Crystal & Symmetry & System & Method & Remark & Result \\
\hline
NaCl-type HfC & - & 600 K & r2SCAN & - & frequency below which heat is carried (50%) 140 cm-1; frequency below which heat is carried (90%) 199 cm-1 \\
Cs2CoPd2S4 & Fmmm & - & r2SCAN+rVV10 & - & electrons per atom (filled shells, S 3p) 4.7; band centre from the valence band top (filled shells, S 3p) -3.63 eV \\
Yb3InC & Pm-3m & - & r2SCAN & - & band centre from the Fermi level (filled shells, In 5p) -1.06 eV; electrons per atom (filled shells, C 2p) 3.2; band centre from the Fermi level (filled shells, C 2p) -1.74 eV \\
Cr(PO4)F & C2/c & - & r2SCAN with spin–orbit coupling & - & orbital moments (spins along b, Cr) -0.040 μB \\
ZnTi(SO4)3 & R3c & (11-20)-oriented surface, top layer 3 O, then O, S and S2O3, from the bulk band edges & HSE06 & - & surface electron affinity 6.69 eV \\
double perovskite Ca2AlNbO6 & - & - & r2SCAN & - & distance to the next valence band 0.00 eV \\
SrNdIO6 & P-31c & - & r2SCAN & - & formation energy -2.00 eV/atom \\
K3NaHf2S6 & C2/m & - & r2SCAN & - & energy above hull 0.0 meV/atom; cohesive energy 4.58 eV/atom; density 4.01 g/cm³; formation energy with spin-orbit coupling -1.742 eV/atom \\
In2Ga2AlP5 & Imm2 & - & PBEsol & without LO-TO splitting & highest zone-center phonon 425 cm-1 \\
cotunnite HfO2 & - & Li_i defect, at the chemical potential limit most favorable to the defect & r2SCAN with HSE06 band edges & - & formation energy with Fermi level at valence band top (charge +1) -0.66 eV; formation energy with Fermi level at valence band top (charge 0) 4.30 eV \\
alpha-BaZr(PO4)2 & C2/m & (101) surface, ending in O over O and 2 O, from the bulk band edges & r2SCAN & - & surface ionization energy 7.76 eV \\
C4H12I3O2S2Tl & C2/c & - & r2SCAN+rVV10 & - & electrons per atom (filled shells, C 2p) 3.4; band centre from the valence band top (filled shells, C 2p) -5.01 eV; electrons per atom (filled shells, O 2p) 4.8; band centre from the valence band top (filled shells, O 2p) -3.01 eV; electrons per atom (filled shells, S 3p) 2.7; band centre from the valence band top (filled shells, S 3p) -4.38 eV \\
CaLaInAl & F-43m & - & r2SCAN & - & permittivity at 633 nm (ε1) -2.3; permittivity at 633 nm (ε2) 31 \\
CoPdP & P4/nmm & holes & r2SCAN with spin–orbit coupling & The undoped crystal's own electrons and holes change the coefficient by 10 μV/K or more up to 10²¹ per cm³ at 300 K, up to 10²¹ at 600 K and up to 10²¹ at 900 K, and the second set's often at heavier doping and lower temperature too. Those values, of which some even have their sign reversed, hang on the overlap, and on giving electrons and holes the same relaxation time. r2SCAN can close a real gap. HSE06 gives these bands no gap & Seebeck coefficient at 900 K (doping 1e+18 per cm³) -32 μV/K; Seebeck coefficient at 900 K (doping 1e+19 per cm³) -32 μV/K; Seebeck coefficient at 900 K (doping 1e+20 per cm³) -30 μV/K; Seebeck coefficient at 900 K (doping 1e+21 per cm³) -6 μV/K \\
Ni5Ir3 & P4/mmm & - & r2SCAN & - & calculated band gap with spin-orbit coupling 0.00 eV \\
Lu2Sc4TaO12 & P1 & - & MACE-MPA-0 (machine-learned potential) & - & volume 12.2 Å³/atom \\
SrIn2NpBr8 & P2/m & - & r2SCAN+U & - & volume 39.4 Å³/atom \\
BaAlSi & P-6m2 & - & r2SCAN & metallic, and in good metals electrons carry most of the heat & bulk over shear modulus 1.28; longitudinal sound speed 5.27 km/s; transverse sound speed 3.26 km/s; mean sound speed 3.60 km/s; Debye temperature 353 K; minimum lattice thermal conductivity 0.71 W/(m K) \\
H23N35Si42 glass (mass density 2.465 g cm⁻³) & - & - & r2SCAN+rVV10 & a learned potential made the glass; this method failed its lab check; its conductivities tend to be low & Allen-Feldman thermal conductivity (600 K) 1.10 W/(m K) \\
beta-HgCrO4 & - & - & r2SCAN with spin–orbit coupling & - & undoped conductivity over relaxation time (900 K) 0.00022 ×10¹⁸ per Ω m s \\
Sc3Tl2InS6 & C2/m & - & PET-MAD-S 1.6 (machine-learned potential) & - & lowest optical phonon at the zone centre (negative if imaginary) -38.10 cm⁻¹ \\
CaCu3P2 & C2/m & - & r2SCAN & - & states at the Fermi level per eV per atom of its element (Ca 3d) 0.15; states at the Fermi level per eV per atom of its element (Cu 3d) 0.072; states at the Fermi level per eV per atom of its element (P 3p) 0.21 \\
Mg8Ag2Au & C2/m & - & r2SCAN & - & mean Bader charge (Mg) 1.40 e; mean Bader charge (Ag) -3.62 e; mean Bader charge (Au) -3.99 e \\
BaSrSe2O6 & R-3 & - & MACE-MPA-0+D3(BJ) (machine-learned potential) & - & shear modulus (Hill average) 19.68 GPa; Young's modulus (Hill average) 52.16 GPa; elastic constant C11 91.43 GPa; elastic constant C12 43.98 GPa; elastic constant C13 38.04 GPa; elastic constant C33 50.76 GPa \\
Co3Al4 & R-3m & - & r2SCAN & - & shear modulus 93 GPa; Young's modulus 227 GPa \\
zinc-blende InP & - & Fe_i migration, q=+1, unpaired electrons: 3 & r2SCAN & The search reached its limit of time before it had tried every likely hop, so a lower path is likelier than usual & migration barrier (in all three dimensions) 0.60 eV \\
Bi2ScAlO6 & R3 & (0001)-plane biaxial strain: +1.5% & r2SCAN+D3(BJ) & - & lowest optical phonon at the zone centre (negative if imaginary) 72.24 cm⁻¹; mean electronic relative permittivity 5.512; long-wavelength refractive index (mean over directions) 2.348; birefringence (extraordinary less ordinary index) -0.067 \\
Rb2NaAuF6 & I4/m & - & r2SCAN & - & electron mass (in the ab plane) 6.5 m_e \\
Fe2MnSn & I4mm & - & r2SCAN & - & resistivity times mean free path along worst axis 39.1 ×10⁻¹⁶ Ω m² \\
CsSrAsSe4 & P2_1/m & - & r2SCAN+rVV10 & - & hole mass (along b) 0.35 m_e; hole mass (at 3° from [10−1]) 9.4 m_e; hole mass (at 17° from [101]) 17 m_e \\
Ruddlesden-Popper SrLa2Al2O7 & - & Y_Sr defect, at the chemical potential limit most favorable to the defect & r2SCAN with HSE06 band edges & further charges may be stable & formation energy with Fermi level at valence band top (charge +1) -2.97 eV; formation energy with Fermi level at valence band top (charge 0) 1.39 eV \\
Ba2Sr4Ge3N4 & Ccce & - & r2SCAN & - & magnetic moment 0.00 μB/atom \\